| Formula | Symmetry | Theory | Total magnetic moment [μB per formula unit] |
|---|---|---|---|
| CsRb3InHf2ZrSbO12 | P1 | r2SCAN meta-GGA | 0.00 |
| cubic LiVO2 | Fd-3m | r2SCAN meta-GGA | 0.00 |